Q: What does PBE+D3(BJ) give for rock-salt KCl (space group Fm-3m)?
A: The cell volume V (8 atoms) is 246.7 Å³ and the volume per atom is 30.84 Å³.

Task: estimate the r2SCAN+D3(BJ) result for magnesium germanium nitride (space group P3m1).
Answer: unit cell volume (Z = 1) 47.46 Å³

Task: estimate the PET-OMat-S (machine-learned potential) result for Ga2MnO8Sb (space group Cmmm).
Answer: unit-cell volume 258.1 Å³ and number of formula units Z 2

Task: estimate the PBEsol+D3 result for Cd4TeSe3 (space group P-43m).
Answer: conventional cell volume 231.6 Å³, number of atoms in the cell 8 and volume per atom 28.95 Å³

Q: What does r²SCAN give for CuHf3Na5O18Te3 (space group P-1)?
A: The volume of the conventional unit cell is 801.6 Å³ and the number of atoms in the cell is 60.

Task: estimate the PBEsol result for Au4Ca5Mg (space group P4/mmm).
Answer: cell volume (Z = 1) 242.2 Å³ and volume per atom 24.22 Å³

Q: What does PBEsol give for NiNb2O6 (space group Cmmm) (remark: not the ground state)?
A: The conventional cell volume is 399.6 Å³ and the number of formula units Z is 4.

Q: What does r²SCAN give for As2Ga6InSb5 (space group R3m)?
A: The unit cell volume (hexagonal axes) is 1175 Å³ and the number of atoms in the cell is 42.

Q: What does r²SCAN give for ordered PbSn3Se3.5S0.5 (space group Cm)?
A: The cell volume V (32 atoms) is 899.8 Å³.

Q: What does PBE give for HoNi9Si4 (space group I4/mcm)?
A: The cell volume (56 atoms) is 686.0 Å³ and the volume per atom is 12.25 Å³.

Q: What does r²SCAN give for Al8Bi3P5 (space group Pm)?
A: The volume of the unit cell (Z = 1) is 387.4 Å³.

Task: estimate the r²SCAN result for TaAlN (space group P4/nmm).
Answer: unit-cell volume (Z = 2) 78.69 Å³ and volume per atom 13.11 Å³